According to r2SCAN, SrCaRh3Zn in R3m, no. 160 has a theoretical energy gap of 0.00 eV.
At the HSE06 level, C18H16 in C2/c shows a theoretical energy gap of 2.96 eV.
According to HSE06, ZnPdTeO6 in P-31c has a theoretical energy gap of 3.25 eV.
At the r2SCAN level, a free-standing 2D crystal of MoSeTe in Pnnm, no. 58 (N = 3 layers) shows a theoretical energy gap of 1.12 eV.